Simulation summary

When rhombohedral Al1 Cu6 Ni1 (space group R$\bar{3}$m) is calculated with EAM (force field), the unit cell volume (hexagonal axes) is 307.3 Å³ and the number of formula units Z is 3. We ran r2SCAN+rVV10 on tetragonal Ac1 La3 Te2 (space group I4mm) and found that its unit cell volume (12 atoms) is 395.2 Å³. We ran r2SCAN-L on cubic Hf4 Ir4 Mo3 W1 Zr4 (space group P$\bar{4}$3m) and found that its conventional cell volume is 285.7 Å³, its number of atoms in the cell is 16 and its volume per atom is 17.85 Å³. We ran MACE-MPA-0 (machine-learned potential) on tetragonal Al2 Mg1 Se4 (space group I$\bar{4}$2m) and found that its unit cell volume (14 atoms) is 360.9 Å³. When monoclinic C$_2$H$_6$N$_4$O$_2$ (space group P2$_1$/c) is calculated with rVV10, the unit cell volume (Z = 2) is 232.4 Å³ and the volume per atom is 8.301 Å³. When monoclinic Al2 Ga3 N5 (space group C2) is calculated with r2SCAN, the conventional cell volume (20 atoms) is 219.6 Å³. When monoclinic F6 K3 Ti1 (space group P2$_1$/c) is calculated with r2SCAN+U, the unit-cell volume is 335.4 Å³ and the number of formula units Z is 2. When tetragonal Al1 Cu4 Pd4 (space group I4/mmm) is calculated with r2SCAN, the volume of the unit cell (Z = 2) is 238.9 Å³ and the volume per atom is 13.27 Å³. We ran SevenNet-l3i5 (machine-learned potential) on orthorhombic C2 Ti1 V1 (space group Imma) and found that its unit cell volume is 306.4 Å³ and its number of atoms in the cell is 32. When Mg4RhCu2Ag (space group R-3m) is calculated with PBEsol, the conventional cell volume (hexagonal axes, Z = 3) is 374.8 Å³. We ran PBEsol on ZrTaFe3Co (space group R3m) and found that its cell volume V (hexagonal axes) is 232.7 Å³ and its number of atoms in the cell is 18. When Ni4InSn2Sb (space group I4/mmm) is calculated with r2SCAN+rVV10, the unit cell volume is 279.7 Å³ and the number of formula units Z is 2. When trigonal Ge2 Si3 Sn1 (space group P3m1) is calculated with CHGNet 0.3.0 (machine-learned potential), the unit cell volume (Z = 1) is 141.8 Å³. When monoclinic Ga2 In1 Se3 (space group C2/m) is calculated with r2SCAN+rVV10, the cell volume V (24 atoms) is 632.4 Å³. We ran r2SCAN on Y2Ir2Cd (space group Immm) and found that its conventional cell volume (10 atoms) is 213.6 Å³. We ran PBEsol on cubic Bi1 Cu3 Te4 (space group P$\bar{4}$3m) and found that its volume of the unit cell (8 atoms) is 222.8 Å³. When SrNiMnZn (space group R3m) is calculated with r2SCAN, the unit cell volume (hexagonal axes) is 258.9 Å³, the number of formula units Z is 3 and the volume per atom is 21.57 Å³. We ran optB88-vdW on KLiNb2O6 (space group R3) and found that its cell volume V (hexagonal axes) is 382.3 Å³, its number of formula units Z is 3 and its volume per atom is 12.74 Å³. When MoN (space group R3m) is calculated with r2SCAN-L, the cell volume V (hexagonal axes) is 121.4 Å³, the number of formula units Z is 6 and the volume per atom is 10.11 Å³. When monoclinic H1 Na1 O3 P1 Tl1 (space group C2) is calculated with r2SCAN+rVV10, the unit cell volume (28 atoms) is 417.8 Å³. We ran PBE on Cu3Ga2AlO6 (space group C2/m) and found that its unit cell volume is 264.9 Å³, its number of atoms in the cell is 24 and its volume per atom is 11.04 Å³. When tetragonal Ge1 Pb3 (space group P$\bar{4}$m2) is calculated with r2SCAN+rVV10, the cell volume V is 144.4 Å³, the number of atoms in the cell is 4 and the volume per atom is 36.10 Å³. When monoclinic S7 Se1 V2 W2 (space group Pm) is calculated with PBE+D3(BJ), the volume of the conventional unit cell (12 atoms) is 207.3 Å³. We ran r2SCAN on hexagonal C8 Cs1 O2 P4 Se6 Ta16 (space group P$\bar{6}$m2) and found that its conventional cell volume is 669.3 Å³, its number of formula units Z is 1 and its volume per atom is 18.09 Å³.